First-principles data

r²SCAN+rVV10 gives monoclinic RbSr3Br7 (C2/m) a mean atomic volume of 34.8 Å³/atom.
r²SCAN predicts that α-MnSe (Fm-3m) has a formation energy from the elements of -0.90 eV/atom. Experiment gives it a formation enthalpy of -0.9219 eV/atom (α, 298 K).
r²SCAN gives orthorhombic Ag3NbSeTe3 (Ima2) (Cm ordering, 42% unlike pairs) (remark: doubtful) an average electron effective mass of 1.08 m_0.
a learned potential, on a structure that the potential relaxed and DFT didn't predicts that hexagonal SiONH (P-62c) has a volume after relaxation with a machine-learning interatomic potential instead of DFT of 12.48 Å³/atom, a MLIP formation energy (MLIP-relaxed structure, no DFT relaxation) of -1.641 eV/atom and an energy relative to competing phases from a machine-learning potential, on a geometry optimized with the potential but not with DFT of 29 meV/atom.
r²SCAN predicts that monoclinic CdV2O6 (C2/m) has a largest ωLO among the polar modes of 1038 cm-1.
r²SCAN with HSE06 band edges predicts that an IrSi/SiGe(001) Schottky contact has a Schottky barrier to the conduction band of 0.754 eV and a Schottky barrier to the valence band of 0.280 eV.
r²SCAN gives hexagonal Ti2Mn3Al (P63/mmc) a reflectivity (450 nm) of 53 %, a reflectivity (550 nm) of 56 %, a reflectivity (633 nm) of 59 % and a reflectivity (650 nm) of 59 %.
MACE-MPA-0 (machine-learned potential) gives monoclinic K2GaYO4 (P2/m) (in the K2GaInO4 lattice) a lowest Γ-point phonon frequency excluding acoustic modes (imaginary reported as negative) of 66.29 cm-1.
r²SCAN+SOC predicts that calcium replacing barium (12-fold site) in tetragonal BaGe3 (I4/mmm) (1/8 substitution) has an electronic DOS in a window of about ±0.4 eV centered on the Fermi energy of 0.375 states/eV per atom.
r²SCAN with HSE06 band edges predicts that fluorine replacing oxygen in monoclinic Li4SeO5 (C2/c) (Wyckoff position 8f (0.18, 0.33, 0.66), at the chemical potential limit most favorable to the defect) has a formation energy E_f of the defect with charge +1 for a Fermi level at the top of the valence band of -1.44 eV, a formation energy E_f of the defect with charge 0 for a Fermi level at the top of the valence band of 1.53 eV and a formation energy E_f of the defect with charge -1 for a Fermi level at the top of the valence band of 5.08 eV.
r²SCAN gives orthorhombic Sr2RhIrN2 (Pmmm) an unscreened Drude plasma energy of 5.37 eV, a smallest eigenvalue of the unscreened plasma frequency tensor of 1.56 eV, a ħω of the lowest plasmon of 12.73 eV, a localised surface plasmon Q factor (−ε1/ε2) for 633 nm light of 0.49 and an absorptance averaged over the solar spectrum in the opaque limit of 43 %.
r²SCAN+U predicts that monoclinic Co2OF3 (C2/m) has an energy above the convex hull of 69 meV/atom and a density ρ of 4.81 g cm⁻³.